DFT results

| Crystal | Symmetry | Case | Theory | Remark | Result |
|---|---|---|---|---|---|
| cubic copper oxyselenite | - | - | r2SCAN+U, at 300 K with vibrations | - | finite-temperature volume V at 300 K (r²SCAN+U, vibrations included) 12.90 Å^3/atom |
| MgGeAs2 | I-42d | - | DFT-r2SCAN | - | temperature derivative of the conduction band minimum energy at 300 K without thermal expansion -0.20 meV/K; zero-point renormalization of the conduction band minimum at fixed lattice parameters -23 meV; conduction band edge shift at 300 K (fixed lattice) -69 meV |
| HgZn<sub>2</sub>S<sub>2</sub>Se | P3m1, #156 | - | DFT (LDA) | - | enthalpy of formation -0.6 eV per atom |
| RuNiZnGa | F-43m, #216 | - | vdW-DF2 | - | lowest optical-branch frequency at the BZ center (negative for an imaginary mode) 148.6 cm^-1 |
| PuOs<sub>2</sub> | P6<sub>3</sub>/mmc, #194 | - | DFT-r2SCAN | - | average Pu Bader charge 1.31 e; average Os Bader charge -0.66 e |
| Sr2Au3ZnGe4 | P-4m2 | - | DFT-r2SCAN | - | D(E<sub>F</sub>) with spin-orbit interaction 0.33 per eV per atom |
| K<sub>2</sub>ScTlI<sub>6</sub> | R3, #146 | neutral Tl antisite on the I site (site 1 of 2), 30-atom cell | DFT-r2SCAN | - | total spin moment per cell 0.000 μB; maximum local spin moment 0.237 μB |
| CaZnSi<sub>3</sub>O<sub>8</sub> | P-1, #2 | - | DFT-r2SCAN | - | static ε<sub>r</sub> 6 |
| Ba<sub>3</sub>LaZn<sub>4</sub> | P4/mmm, #123 | - | DFT-r2SCAN | - | principal EFG component V<sub>zz</sub> at the La site 9.89 ×10²¹ V/m²; asymmetry parameter η of the La EFG tensor 0.00; magnitude of the La quadrupole coupling constant 49.3 MHz; position of the highest-frequency peak in the lanthanum NQR spectrum 10.6 MHz |
| CaTi<sub>2</sub>Ta<sub>4</sub>N<sub>10</sub> | Amm2, #38 | - | DFT-r2SCAN | - | net spin moment 0.0 μ_B/atom |
| V<sub>3</sub>W<sub>2</sub>Mo<sub>3</sub> | Immm, #71 | - | DFT-r2SCAN | - | energy width ΔE of the hyperbolic window 0.00 eV; mean interband ε″ (800–2500 nm) 38 |
| TlCu3O2 | P-3m1 | - | DFT-r2SCAN | doubtful: it relaxed to a cell whose proportions differ from the given one's by over 8% | enthalpy of formation -0.5 eV per atom |
| BiAlPAs | R3m | - | DFT-HSE06 | - | volume 27 Å^3/atom |
| HfZr<sub>5</sub>N<sub>5</sub> | C2/m, #12 | neutral N vacancy | r2SCANh | - | vacancy-induced change in total magnetic moment 0.00 μB |
| HfMn<sub>3</sub>Rh<sub>4</sub> | Im-3m, #229 | - | DFT-r2SCAN | - | d(log moment)/d(log volume) 0.36; B 183 GPa |
| Ca<sub>2</sub>Pt<sub>2</sub>AlSn<sub>3</sub> | Cm, #8 | - | DFT-r2SCAN | - | minimum platinum–aluminum bond distance d<sub>min</sub> 2.56 Å; minimum platinum–tin bond distance d<sub>min</sub> 2.71 Å; minimum calcium–platinum bond distance d<sub>min</sub> 2.95 Å |
| CoIn<sub>2</sub> | I4/mcm, #140 | - | DFT-HSE06 | doubtful | lowest optical-branch frequency at the BZ center (negative for an imaginary mode) 17.71 cm^-1 |
| CaHf<sub>2</sub>TeO<sub>8</sub> | Cmmm, #65 | - | DFT-HSE06 | - | calculated band gap 4.1 eV |
| NaLiTe | P4/nmm, #129 | - | DFT-HSE06 | - | calculated smallest direct band-gap energy E<sub>g</sub>,dir 3.13 eV; calculated band-gap energy (incl. SOC) 2.85 eV; density 3.50 g cm⁻³; formation energy ΔE<sub>cp</sub> relative to the most competing phases -14 meV/atom |
| PaHI<sub>2</sub> | R3m, #160 | - | DFT-HSE06 | - | calculated band gap 0.3 eV |
| C<sub>14</sub>H<sub>17</sub>N<sub>3</sub>O<sub>3</sub> | P-1, #2 | - | r2SCAN+rVV10 | - | 2p orbital population per C atom (occupied states) 2.8; VBM-referenced center of mass of the occupied C 2p partial DOS -5.32 eV; 1s orbital population per H atom (occupied states) 0.7; VBM-referenced center of mass of the occupied H 1s partial DOS -5.74 eV; 2p orbital population per O atom (occupied states) 4.5; VBM-referenced center of mass of the occupied O 2p partial DOS -4.32 eV |
| YScSe<sub>3</sub> | Pnma, #62 | at 600 K | DFT-r2SCAN | - | frequency at 50% cumulative lattice thermal conductivity 45 cm^-1; frequency at 90% cumulative lattice thermal conductivity 171 cm^-1 |
| Y5Al | P4/mmm | (101) surface, ending in YAl over Y | DFT-r2SCAN | - | electron work function 3.4 eV |
| In<sub>2</sub>MnHf<sub>2</sub>S<sub>6</sub> | C2/m, #12 | - | DFT-r2SCAN | - | net spin moment 0.5 μ_B/atom |
| Rb<sub>3</sub>RuOF<sub>5</sub> | I4mm, #107 | - | DFT-r2SCAN | - | 4p orbital population per Rb atom (occupied states) 6.0; VBM-referenced center of mass of the occupied Rb 4p partial DOS -10.79 eV; 4d orbital population per Ru atom (occupied states) 5.8; VBM-referenced center of mass of the occupied Ru 4d partial DOS -3.28 eV; 2p orbital population per O atom (occupied states) 4.8; VBM-referenced center of mass of the occupied O 2p partial DOS -3.32 eV |
| Ag<sub>2</sub>CuRhO<sub>4</sub> | P2/m, #10 | - | r2SCAN+U | - | ω<sub>p</sub> 1.81 eV; root-mean-square Fermi velocity 2.07 ×10⁵ m/s; ρ<sub>0</sub> × λ 33.8 ×10⁻¹⁶ Ω m²; minimum unscreened plasma frequency 1.47 eV; maximum plasma frequency 2.24 eV; ρλ product along the best axis 21.5 ×10⁻¹⁶ Ω m² |
| Ge<sub>5</sub>C<sub>3</sub> | R3m, #160 | - | DFT-PBEsol | - | enthalpy of formation 0.5 eV per atom |
| CsCeTiS<sub>4</sub> | P2<sub>1</sub>/m, #11 | - | r2SCAN+rVV10 | - | conduction-band effective mass 31.00 m0 |
| SrMg<sub>3</sub>Ir<sub>2</sub> | P6/mmm, #191 | - | DFT-r2SCAN | - | volume-normalized absorption cross section of a small nanosphere in water (400–700 nm) 20 μm²/μm³; volume-normalized absorption cross section of a small nanosphere in water (700–1350 nm) 7.3 μm²/μm³ |
| FeGaIrO<sub>6</sub> | P-31c, #163 | at 300 K | r2SCAN+U | - | lattice contribution to the thermal conductivity parallel to a 6.5 W/m-K; κ<sub>L</sub> along b 6.5 W/m-K; lattice thermal conductivity along [001] 5.5 W/m-K |
| HgP<sub>2</sub> | I4<sub>1</sub>22, #98 | - | PET-OMAD-S (machine-learned potential) | - | volume 22 Å^3/atom |
| CsLiSi2 | Fd-3m | - | DFT-r2SCAN | - | net spin moment 0.0 μ_B/atom |